Calculated properties

crystal, space group, method, result
Y2UAs3, I4/mmm, r²SCAN, nearest neighbours (Y–As) 2.90 Å; nearest neighbours (U–As) 2.91 Å
Ba4Au, Pm-3m, r²SCAN, nearest neighbours (Ba–Au) 3.28 Å; nearest neighbours (Ba–Ba) 4.64 Å
Cl2Cu5O12Se4, P21/c, r²SCAN+U, nearest neighbours (Se–O) 1.69 Å; nearest neighbours (Cu–O) 1.91 Å; nearest neighbours (Cu–Cl) 2.29 Å
Mo5Ta2Ti, I4/mmm, r²SCAN, nearest neighbours (Mo–Mo) 2.76 Å; nearest neighbours (Ta–Mo) 2.76 Å; nearest neighbours (Ti–Mo) 2.76 Å
Au2BiSn, Pm, r²SCAN, nearest neighbours (Au–Bi) 2.87 Å; nearest neighbours (Au–Sn) 2.88 Å
ordered CaGa1.5Al0.5, Cm, r²SCAN, nearest neighbours (Ga–Al) 2.63 Å; nearest neighbours (Ga–Ga) 2.63 Å; nearest neighbours (Ca–Ga) 3.06 Å
Br6KO2W2, Immm, r²SCAN+U+rVV10, nearest neighbours (W–O) 1.90 Å; nearest neighbours (W–Br) 2.52 Å; nearest neighbours (K–Br) 3.29 Å
Sr3Al3Si2, Cmcm, r²SCAN, nearest neighbours (Al–Si) 2.50 Å; nearest neighbours (Sr–Al) 3.23 Å; nearest neighbours (Sr–Si) 3.26 Å
chiolite-type F14Fe3Na5, P4/mnc, r²SCAN+U, nearest neighbours (Fe–F) 1.91 Å; nearest neighbours (Na–F) 2.26 Å
AsInTeZn, R3m, r²SCAN+rVV10, nearest neighbours (Zn–As) 2.42 Å; nearest neighbours (In–As) 2.62 Å; nearest neighbours (Zn–Te) 2.65 Å
C30H30CoN4O10, P-1, r²SCAN+rVV10, nearest neighbours (N–H) 1.03 Å; nearest neighbours (H–C) 1.08 Å; nearest neighbours (N–O) 1.24 Å; nearest neighbours (C–O) 1.30 Å; nearest neighbours (C–C) 1.37 Å; nearest neighbours (Co–O) 2.01 Å
CuGe2Ti2, C2/m, r²SCAN, nearest neighbours (Cu–Ge) 2.31 Å; nearest neighbours (Ti–Ge) 2.61 Å
Ba2Ga3Pd2, C2/m, r²SCAN, nearest neighbours (Pd–Ga) 2.57 Å; nearest neighbours (Ba–Pd) 3.25 Å
OOsPPr, P4/nmm, r²SCAN, nearest neighbours (Os–P) 2.34 Å; nearest neighbours (Pr–O) 2.36 Å
BrEuO3Ti, C2/m, r²SCAN, nearest neighbours (Ti–O) 1.85 Å; nearest neighbours (Eu–O) 2.21 Å; nearest neighbours (Eu–Br) 3.05 Å
BaP3Pd5, Cmcm, r²SCAN, nearest neighbours (Pd–P) 2.30 Å; nearest neighbours (Ba–P) 3.38 Å